DFT results

fct CoPt by LAK (remark: doubtful: it includes the strain energy of another functional's geometry) -> energy relative to the CuPt type structure -92.41 meV/atom